Computed values

compound  symmetry  system  method  remark  result
RbYS2  P63/mmc  +0.75% biaxial strain in the (10-10) plane  PET-OMat-S (machine-learned potential)  -  minimum optical phonon frequency ω_min at the Γ point (imaginary modes negative) 41.84 cm-1
B-tantalum pentoxide  -  Ti interstitial  r2SCAN with HSE06 band edges  -  ZPL energy for hole capture by the +3 charge state 3.43 eV; lattice reorganization energy λ (h⁺ capture, initial q = +3) 0.95 eV; average phonon energy ⟨ħω⟩ for hole trapping at a defect of charge +3 71 meV; lower bound on the electron–phonon coupling strength (Huang–Rhys S) for hole capture at defect charge +3 13.3; classical nonradiative hole-trapping barrier (defect charge +3 before capture) 1.63 eV; PL peak position for radiative hole capture by the +3 charge state 2.48 eV
HfSc5N5  C2/m, #12  -  DFT-HSE06  -  volume per atom 12.4 Å³/atom
Bi3Y4As  Cmmm, #65  -  r2SCAN+rVV10  -  C11 117 GPa; C12 19.8 GPa; C13 59.2 GPa; C22 156 GPa; C23 20.1 GPa; C33 115 GPa
SiCaMgBOxNy glass (Si:Ca:Mg:B = 61:15:13:11, O:N = 55:45)  -  -  r2SCAN+rVV10  a learned potential made the glass  isochoric specific heat capacity from harmonic phonons at 100 K 0.246 kJ/(kg K); isochoric specific heat capacity from harmonic phonons at 150 K 0.406 kJ/(kg K); isochoric specific heat capacity from harmonic phonons at 200 K 0.541 kJ/(kg K); isochoric specific heat capacity from harmonic phonons at 250 K 0.654 kJ/(kg K); isochoric specific heat capacity from harmonic phonons at 300 K 0.747 kJ/(kg K); isochoric specific heat capacity from harmonic phonons at 400 K 0.885 kJ/(kg K)
zinc sulfate  Cmcm, #63  (110) slab, terminated by O over S and 2 O  DFT-r2SCAN  -  occupied surface-state energy relative to the VBM 0.99 eV; isotropic surface stress f (tensile positive) 0.4 N/m
MoSe2 on WTeSe  -  -  HSE06 with r2SCAN's spin-orbit shift  -  calculated band gap Eg of WTeSe 1.49 eV; calculated band gap Eg of MoSe2 1.79 eV
Ga3Ca3Si2SbO14  P321, #150  ε_biax = -1.5% in the (0001) plane  DFT-PBEsol  -  strain energy Es 3.540 meV per atom; ⟨σ∥⟩ (tension positive) -2.869 GPa
Al3Fe5  Im-3m, #229  -  DFT-r2SCAN  -  magnetization M 1.50 μB per atom
C26H16N8O2  P-1, #2  -  r2SCAN+rVV10  -  energy above hull (E_hull) 307 meV per atom; cohesion energy 5.37 eV/atom; crystal density 1.51 g cm⁻³
C4H4CuIN2S  P-1, #2  -  r2SCAN+rVV10  -  energy above hull (E_hull) 225 meV per atom; cohesion energy 4.55 eV/atom; crystal density 2.94 g cm⁻³; formation energy with SOC -0.052 eV/atom
Y2CoSn4  Amm2  -  DFT-r2SCAN  -  C11 140 GPa; C12 44.7 GPa; C13 49.1 GPa; C22 128 GPa; C23 51.1 GPa; C33 90.9 GPa
NaAg2AcCl6  R3  -  r2SCAN+rVV10  -  ΔHf -1.80 eV/atom
Ni3YP2  C2/m, #12  -  DFT-r2SCAN  -  Y 4d PDOS at EF (states/eV/Y atom) 0.40; Ni 3d PDOS at EF (states/eV/Ni atom) 0.61; P 3p PDOS at EF (states/eV/P atom) 0.30
ZnSr2SbP  Cmc2_1, #36  -  r2SCAN+rVV10  -  energy above hull (E_hull) 0.0 meV per atom; cohesion energy 3.45 eV/atom; crystal density 4.54 g cm⁻³; formation energy with SOC -1.070 eV/atom
Nb9VO25  I-4  -  DFT-r2SCAN  has imaginary modes  electronic dielectric constant 5.30; index of refraction (n) 2.30; birefringence 0.030; below-gap reflectance 0.156; electronic polarizability 66.9 Å³ per formula unit; highest polar LO phonon frequency 1004 cm-1
TlNaRb2I4  P2/m, #10  -  DFT-r2SCAN  -  minimum optical phonon frequency ω_min at the Γ point (imaginary modes negative) 24.48 cm-1
TaPr3O7  Cmcm, #63  -  DFT-r2SCAN  -  ΔHf -3.54 eV/atom
Cr12Al2Zn3Se24  I-4m2, #119  -  DFT-r2SCAN  -  shortest Al–Se distance 2.39 Å; shortest Zn–Se distance 2.45 Å; shortest Cr–Se distance 2.48 Å
CuPd3Sr2Sb4  P-4m2, #115  -  DFT-r2SCAN  -  calculated Eg^SOC 0.00 eV
Zr2SeS2  C2/c, #15  -  DFT-r2SCAN  -  principal component of the electric field gradient at the zirconium site 2.36 ×10²¹ V/m²; quadrupole asymmetry parameter for zirconium 0.92; magnitude of the Zr quadrupole coupling constant 10.0 MHz; highest zero-field quadrupole resonance frequency of the Zr nuclei 2.69 MHz; principal component of the electric field gradient at the selenium site 2.41 ×10²¹ V/m²; quadrupole asymmetry parameter for selenium 0.01
SrZrWO6  P-31c  at 300 K  DFT-r2SCAN  -  lattice thermal conductivity (κl) along [100] 3.8 W m-1 K-1; κL,b 3.8 W m-1 K-1; phonon thermal conductivity parallel to c 2.3 W m-1 K-1
Au5Ag2Mg2  P-1, #2  -  DFT-r2SCAN  -  average Bader volume of Mg 5.8 Å³; average Bader volume of Ag 17.8 Å³; average Bader volume of Au 21.9 Å³
Ti3Pd5  P4/mmm  (110) surface, ending in Ti3Pd5 over Ti3Pd5  DFT-r2SCAN  -  isotropic surface stress f (tensile positive) 1.3 N/m
Zr3SiO8  I-42m, #121  Si-on-Zr antisite, Wyck. 4d, x/a = 0, y/b = 0.5, z/c = 0.25  r2SCAN with HSE06 band edges  -  (4+/3+) charge transition level below the CBM 5.42 eV
lead orthosilicate  P-1, #2  -  r2SCAN shifted to the HSE06 gap  -  refractive index at 589 nm in a direction 47° from the b axis 2.14; RI at 589 nm (vibration direction 53° from a) 2.17; index of refraction at 589 nm for light polarized 41° from the c-axis 2.18
ZnMgRb2P2  Ibam, #72  -  r2SCAN + spin-orbit coupling  -  valence-band spin splitting 0.00 meV; spin-splitting parameter α of the valence band 0.00 eV Å; conduction-band spin splitting Δc 0.00 meV; spin-splitting coefficient αCB 0.00 eV Å
VTiB2  Pm, #6  -  MS-PBEl  doubtful: it includes the strain energy of another functional's geometry  mixing energy relative to VB and TiB in the Cmcm structure 12.02 meV per atom
Cu3GeSe2S2  Fmm2, #42  -  DFT-r2SCAN  -  shortest Cu–S distance 2.27 Å; shortest Ge–S distance 2.28 Å; shortest Cu–Se distance 2.39 Å
ReLa2LiO6  P2_1/c, #14  -  DFT-r2SCAN  -  energy above hull (E_hull) 35 meV per atom; cohesion energy 6.26 eV/atom; crystal density 7.53 g cm⁻³; formation energy with SOC -2.855 eV/atom
WMoSc4N8  F222, #22  -  DFT-r2SCAN  -  me* 0.41 m₀
PuO2Cl2  Pnma, #62  -  r2SCAN+U  -  shortest Pu–O distance 1.71 Å; shortest Pu–Cl distance 2.74 Å